Calculated properties

* lanthanum scandium aluminum nitride LaSc2AlN4 (Pmmm, no. 47): r2SCAN meta-GGA unit cell volume (Z = 1) 99.96 Å³
* Sn3Si3Bi (P1): r2SCAN meta-GGA volume of the conventional unit cell (Z = 11) 2278 Å³
* Cd3Hg2Se4Te (Imm2, no. 44): DFT (PBEsol) conventional cell volume 593.7 Å³, number of formula units Z 2
* MnPS3 (manganese phosphorus trisulfide) (C2/m, no. 12): vdW-DF2 cell volume (20 atoms) 449.8 Å³
* L12 Ni3Mn: SevenNet-0 (machine-learned potential) cell volume V 45.07 Å³, number of formula units Z 1
* CuNb intermetallic (Pm-3m, no. 221): PET-OMat-S (machine-learned potential) volume of the conventional unit cell 30.70 Å³, number of atoms in the cell 2
* Ag3SiTe4 (Pmn2_1, no. 31): r2SCAN meta-GGA cell volume (16 atoms) 485.9 Å³
* K2PtCl6-type rubidium hexachlorotitanate: DFT (PBE) cell volume 1079 Å³, number of atoms in the cell 36, volume per atom 29.97 Å³
* rubidium tin telluride Rb2SnTe5 (I4/mcm, no. 140): DFT (PBE) cell volume V (Z = 4) 1252 Å³
* ZrTa5Ru6 (P2/m): DFT (PBEsol) conventional cell volume (12 atoms) 188.1 Å³
* La4Co2Sn5 intermetallic (C2/m, no. 12): r2SCAN meta-GGA conventional cell volume (Z = 2) 590.3 Å³
* Mg2Ge2As3P (C2, no. 5): r2SCAN+rVV10 volume of the conventional unit cell (16 atoms) 380.0 Å³, volume per atom 23.75 Å³
* WRuNi2 (I4/mmm): r2SCAN meta-GGA volume of the conventional unit cell 100.2 Å³, number of atoms in the cell 8, volume per atom 12.53 Å³
* BaTiSe3 (P63/mmc): r2SCAN+rVV10 conventional cell volume 256.9 Å³, number of formula units Z 2, volume per atom 25.69 Å³
* W5Mo7 intermetallic (P2/m, no. 10): r2SCAN meta-GGA unit cell volume (Z = 1) 189.1 Å³, volume per atom 15.76 Å³
* strontium cobalt silicide SrCoSi6 (P4/mmm, no. 123): PET-OMat-S (machine-learned potential) volume of the unit cell 133.3 Å³, number of formula units Z 1
* MgGeN2O8 (C2/m, no. 12): DFT (PBEsol) unit cell volume 227.9 Å³, number of atoms in the cell 24
* RbNS3 (R3m): DFT (PBEsol) volume of the conventional unit cell (hexagonal axes, Z = 3) 366.0 Å³
* ordered Sn0.25Si0.75 (P-4m2, no. 115): GFN1-xTB (tight binding) unit cell volume (4 atoms) 96.45 Å³
* Bi3Ir4SbSe4 (R3, no. 146): r2SCAN meta-GGA unit-cell volume (hexagonal axes, 36 atoms) 757.5 Å³, volume per atom 21.04 Å³
* Tl3AsSeS2 (Cm, no. 8): DFT (PBEsol) unit cell volume (Z = 2) 370.4 Å³
* Pt3AuAl8 (Pm-3m): PET-MAD-S 1.6 (machine-learned potential) unit cell volume (Z = 1) 209.1 Å³
* NdP5O14 (neodymium pentaphosphate) (P2_1/c, no. 14): r2SCAN meta-GGA cell volume V 1038 Å³, number of atoms in the cell 80, volume per atom 12.97 Å³
* ScTi2B6 (R-3m): r2SCAN meta-GGA conventional cell volume (hexagonal axes) 242.5 Å³, number of formula units Z 3